First-principles data

We ran MACE-MPA-0 (machine-learned potential) on SrRhPdP2 [I-4m2] and found that its formation enthalpy is -0.83 eV/atom.

When NH4Mg(HSO4)(SO4)·2H2O [P-1] is calculated with r2SCAN+rVV10, the magnitude of the Mg quadrupole coupling constant is 1.78 MHz and the highest zero-field quadrupole resonance frequency of the Mg nuclei is 0.518 MHz.

We ran r2SCAN + spin-orbit coupling on hole transport in CuPt-ordered In2AsP (remark: The undoped crystal's own electrons and holes change the coefficient by 10 μV/K or more up to 10¹⁸ per cm³ at 600 K and up to 10¹⁹ at 900 K, and the second set's often at heavier doping and lower temperature too. Those values, of which some even have their sign reversed, hang on the gap, and on giving electrons and holes the same relaxation time. r2SCAN usually makes a gap too narrow. HSE06 gives these bands a gap of 0.74 eV) and found that its thermopower S with 1e+18 carriers/cm³ at 600 K is 518 μV/K, its thermopower S with 1e+19 carriers/cm³ at 600 K is 363 μV/K, its thermopower S with 1e+20 carriers/cm³ at 600 K is 195 μV/K and its thermopower S with 1e+21 carriers/cm³ at 600 K is 79 μV/K.

We ran r2SCAN with HSE06 band edges on Mg-site Zn in rutile magnesium fluoride (growth conditions most conducive to defect formation) (remark: further charges may be stable) and found that its defect formation energy at mid-gap is 0.14 eV.

When amorphous Nb0.55Ga0.45O2.05 is calculated with r2SCAN+rVV10 (remark: a learned potential made the glass; this method failed its lab check; its conductivities tend to be low), the thermal conductivity (Allen-Feldman, 600 K) is 0.808 W/(m·K).

We ran r2SCAN shifted to the HSE06 gap on K4Mg3F10 [I4/mmm] and found that its photon energy hν at the 1 per micron onset of direct absorption is 9.28 eV, its theoretical absorption edge offset above E_g is 0.20 eV, its photon energy hν at the 10 per micron onset of direct absorption is 10.41 eV, its direct optical absorption coefficient α at λ = 589 nm is 0.00 per μm and its ideal PCE at 0.5 μm absorber thickness (direct transitions only) is 0.0 %.

When BaMg2ZnIn [I4mm] is calculated with r2SCAN, the interband ε_2 at 0.5 eV is 54, the interband ε_2 at 0.75 eV is 31, the interband ε_2 at 1 eV is 30, the interband ε_2 at 1.25 eV is 23, the interband ε_2 at 1.5 eV is 19 and the interband ε_2 at 2 eV is 17.

We ran SevenNet-l3i5 (machine-learned potential) on InPO4 [Cmmm] (+5.4% shear strain between [010] and [100]) (remark: without LO-TO splitting) and found that its highest optical phonon frequency at Γ is 794 cm-1.

We ran r2SCAN on Ru2Al3 [I4/mmm] (for T = 600 K) and found that its heat-carrier mean free path (median) is 21 nm, its median group velocity of heat-carrying phonons is 3.7 km/s and its median τ_ph (heat carriers) is 4.9 ps.

We ran r2SCAN on Ti3V3Pt2 [Pmm2] and found that its N(E_F) with SOC is 0.56 per eV per atom and its cohesion energy calculated with SO coupling is 5.38 eV/atom.

We ran HSE06 + spin-orbit coupling on electrons in Ag5VO4F2 [Amm2] and found that its thermopower S with 1e+18 carriers/cm³ at room temperature is -534 μV/K, its thermopower S with 1e+19 carriers/cm³ at room temperature is -337 μV/K, its thermopower S with 1e+20 carriers/cm³ at room temperature is -152 μV/K and its thermopower S with 1e+21 carriers/cm³ at room temperature is -36 μV/K.

We ran r2SCAN on CaFe2In3 [Cmcm] and found that its average Ca Bader charge is 1.38 e, its average Fe Bader charge is -0.16 e and its average In Bader charge is -0.35 e.

When Zn5CdS2SeTe3 [Cm] is calculated with revPBE0 (remark: doubtful: it includes the strain energy of another functional's geometry), the enthalpy of mixing ΔH_mix from the Cm end members Cd6S2SeTe3 and Zn6S2SeTe3 is -5.953 meV per atom.

When an atomically thin sheet of YGaI4 [C2/m] (1-layer slab) is calculated with HSE06 (remark: doubtful: it includes the strain energy of another functional's geometry), the formation enthalpy is -1.28 eV/atom.

When Cu2SiTe3 [Cc] is calculated with r2SCAN+rVV10, the C11 is 110 GPa, the C12 is 41.2 GPa, the C13 is 35.2 GPa, the C22 is 110 GPa, the C23 is 36.3 GPa and the C33 is 109 GPa.

We ran LDA on Al4Ge [I4/m] and found that its lowest zone-center optical phonon frequency (negative if imaginary) is 107.3 cm-1.

We ran r2SCAN + spin-orbit coupling on hole transport in kesterite copper zinc germanium sulfide (remark: The undoped crystal's own electrons and holes change the coefficient by 10 μV/K or more up to 10¹⁸ per cm³ at 900 K, and the second set's often at heavier doping and lower temperature too. Those values hang on the gap, and on giving electrons and holes the same relaxation time. r2SCAN usually makes a gap too narrow. HSE06 gives these bands a gap of 1.91 eV) and found that its thermopower S with 1e+18 carriers/cm³ at 600 K is 696 μV/K, its thermopower S with 1e+19 carriers/cm³ at 600 K is 499 μV/K, its thermopower S with 1e+20 carriers/cm³ at 600 K is 307 μV/K and its thermopower S with 1e+21 carriers/cm³ at 600 K is 141 μV/K.

We ran PBEsol on VWN2 [Pmm2] and found that its formation enthalpy is -0.92 eV/atom.

We ran PBEsol on neutral interstitial Cu in titanium orthosilicate [P63mc] (36-atom supercell) and found that its theoretical widest DOS gap near the Fermi level E_F is 0.572 eV and its theoretical HOMO-LUMO energy gap ΔE_HL is 0.572 eV.

When ZnHgSe2 [P-4m2] is calculated with r2SCAN (remark: doubtful: the gap is so narrow that the bands may be inverted), the hole eff. mass (directional harmonic avg.) is 0.087 m_0.

When EuZrAs2 [R-3m] is calculated with r2SCAN, the absorption cross section per unit volume of a small sphere in water from 400 to 700 nm is 16 μm²/μm³ and the absorption cross section per unit volume of a small sphere in water from 700 to 1350 nm is 7.0 μm²/μm³.

We ran r2SCAN on Ag2AlF5 [Immm] (for T = 300 K) and found that its heat-carrier mean free path (median) is 2.6 nm, its median group velocity of heat-carrying phonons is 2.3 km/s and its median τ_ph (heat carriers) is 1.2 ps.

When La5Sb4S [Immm] is calculated with r2SCAN+rVV10, the B_0 is 61 GPa.

When CoFe3Sb2(PO4)6 [R3] is calculated with r2SCAN+U, the effective DOS N_v (T = 300 K) is 3.3e+20 cm^-3, the ΔE to next VB (same spin) is 0.03 eV and the energy distance to the opposite-spin VBM is 0.01 eV.

We ran rSCAN on Ba4GeS5 [I4] (at 2 GPa) and found that its theoretical direct band gap is 2.453 eV.

We ran MACE-MPA-0 (machine-learned potential) on CsMnFeCl6 [P312] (remark: not the ground state) and found that its elastic stiffness coefficient c44 is 4.39 GPa, its Poisson's ratio (Hill) is 0.324, its longitudinal sound velocity v_l (polycrystalline) is 3.191 km/s, its shear sound speed (polycrystalline) is 1.628 km/s and its Debye temperature from elastic constants is 169.8 K.

We ran r2SCAN on Ta3VC4 [Pm-3m] and found that its rigidity modulus is 230 GPa and its Young's modulus is 556 GPa.

When hole transport in Ba2TeO5 [C2/c] is calculated with HSE06 + spin-orbit coupling (remark: The holes are so heavy that they may hop rather than move in bands, which the calculation assumes), the thermopower S with 1e+18 carriers/cm³ at 600 K is 829 μV/K, the thermopower S with 1e+19 carriers/cm³ at 600 K is 631 μV/K, the thermopower S with 1e+20 carriers/cm³ at 600 K is 433 μV/K and the thermopower S with 1e+21 carriers/cm³ at 600 K is 237 μV/K.

When CuPtTe4 [P2/m] is calculated with r2SCAN+rVV10, the shortest Cu–Te bond length is 2.59 Å and the shortest Pt–Te bond length is 2.67 Å.

We ran HLE16 on SrGe2Br6 [C2/m] and found that its theoretical bandgap energy is 3.28 eV.

When Zr3SeTe5 [P3m1] is calculated with r2SCAN+D3(BJ), the lowest zone-center optical phonon frequency (negative if imaginary) is 20.17 cm-1.

We ran r2SCAN on LaMg2Al [Cmcm] and found that its rigidity modulus is 33.0 GPa, its Young's modulus is 80.3 GPa, its Poisson's coefficient ν is 0.22, its crystallographic density D_x is 3.51 g/cm³, its inverse volume compressibility is 45.7 GPa and its A_U is 1.2.